First-principles data

* Ga₄ZnAu₃Ba₂ (P4̄m2): r²SCAN elastic tensor component C11 105 GPa, elastic tensor component C13 56.5 GPa, elastic tensor component C33 83.6 GPa, elastic tensor component C66 13.4 GPa
* La₂Ge₂Te (R3̄m): r2SCAN+rVV10 elastic tensor component C11 92.3 GPa, elastic tensor component C12 54.2 GPa, elastic tensor component C13 42.0 GPa, elastic tensor component C33 109 GPa, elastic tensor component C44 43.5 GPa, elastic tensor component C14 -17.4 GPa
* Ni6Si2B (P-62m): r²SCAN elastic tensor component C11 362 GPa, elastic tensor component C12 173 GPa, elastic tensor component C13 209 GPa, elastic tensor component C33 244 GPa, elastic tensor component C44 140 GPa
* In₃Au₂Mg₈ (Cmmm): r²SCAN elastic tensor component C44 29.2 GPa, elastic tensor component C55 22.9 GPa, elastic tensor component C66 29.8 GPa
* InNa₄SbO₆ (C2): r²SCAN elastic tensor component C44 38.5 GPa, elastic tensor component C55 44.9 GPa, elastic tensor component C66 69.4 GPa, elastic tensor component C15 7.0 GPa, elastic tensor component C25 -2.0 GPa, elastic tensor component C35 1.5 GPa
* CuLaCaSe₃ (Cmcm): r2SCAN+rVV10 elastic tensor component C44 8.8 GPa, elastic tensor component C55 29.2 GPa, elastic tensor component C66 30.8 GPa
* orthorhombic FeYO₃: r2SCAN+U elastic tensor component C44 89.6 GPa, elastic tensor component C55 84.4 GPa, elastic tensor component C66 119 GPa
* Hg₃TeS₂ (Cc): r2SCAN+rVV10 elastic tensor component C11 76.2 GPa, elastic tensor component C12 45.0 GPa, elastic tensor component C13 39.7 GPa, elastic tensor component C22 74.5 GPa, elastic tensor component C23 41.7 GPa, elastic tensor component C33 77.8 GPa